First-principles data

When MnTc₂Si in #225 is calculated with r2SCAN, the unit cell volume (16 atoms) is 206.7 Å³.